DFT results

PBEsol+DMFT predicts that TiTaW4 (Cmmm) has an electronic specific-heat coefficient γ of 9.552 mJ/(mol K²).
PBEsol+DMFT predicts that Ag2PdSn (Amm2) (lattice fixed to that of Ag2InSn) has an electronic specific-heat coefficient γ of 3.020 mJ/(mol K²).
r2SCAN meta-GGA gives RhPt2Au (R-3m) a ΔE_hull of 48 meV/atom, an atomisation energy per atom of 5.03 eV/atom, a D(EF) of 0.96 per eV per atom, a Sommerfeld parameter γ from the bare DOS at EF of 9.04 mJ/(mol K²), a crystallographic density Dx of 18.39 g/cc and a heat of formation with spin-orbit effects included of 0.023 eV/atom.
r2SCAN meta-GGA gives La2ScRh4Ge3 (P-4m2) a ΔE_hull of 15 meV/atom, an atomisation energy per atom of 5.52 eV/atom, a D(EF) of 0.53 per eV per atom, a Sommerfeld parameter γ from the bare DOS at EF of 12.5 mJ/(mol K²) and a crystallographic density Dx of 8.28 g/cc.
PBEsol+DMFT gives Zr2TiPt4Si4 (Immm) (ε = +2.4% along [010], all other strain components zero) an electronic specific-heat coefficient γ of 6.03 mJ/(mol K²).
PBEsol+DMFT predicts that RuAlC (P21/m) has an electronic specific-heat coefficient γ of 1.767 mJ/(mol K²).
r2SCAN meta-GGA predicts that Mg5Pd (Cmmm) has a ΔE_hull of 56 meV/atom, an atomisation energy per atom of 2.34 eV/atom, a D(EF) of 0.28 per eV per atom, a Sommerfeld parameter γ from the bare DOS at EF of 3.96 mJ/(mol K²) and a crystallographic density Dx of 3.25 g/cc.
r2SCAN+U predicts that AgCuPtO4 (Imma) has a ΔE_hull of 25 meV/atom, a D(EF) of 0.30 per eV per atom, a Sommerfeld parameter γ from the bare DOS at EF of 4.90 mJ/(mol K²), a crystallographic density Dx of 8.39 g/cc and a heat of formation with spin-orbit effects included of -0.615 eV/atom.
r2SCAN meta-GGA gives ZrNiAl (Pnma) a ΔE_hull of 48 meV/atom, an atomisation energy per atom of 5.27 eV/atom, a D(EF) of 0.66 per eV per atom, a Sommerfeld parameter γ from the bare DOS at EF of 4.62 mJ/(mol K²) and a crystallographic density Dx of 6.15 g/cc.
PBEsol+DMFT predicts that VTe3 (Cmcm) (at 1 GPa) has an electronic specific-heat coefficient γ of 5.808 mJ/(mol K²).
PBEsol+DMFT gives NiIr2 (P-3m1) an electronic specific-heat coefficient γ of 10.455 mJ/(mol K²).
r2SCAN meta-GGA predicts that CuCoGeS4 (Imma) has a vibrational entropy S_vib at T = 50 K of 9.1 J/(mol K), a vibrational entropy S_vib at T = 100 K of 39.9 J/(mol K), a vibrational entropy S_vib at T = 200 K of 111.3 J/(mol K), a vibrational entropy S_vib at T = 298 K of 168.0 J/(mol K), a vibrational entropy S_vib at T = 600 K of 281.4 J/(mol K) and a vibrational entropy S_vib at T = 1000 K of 368.9 J/(mol K).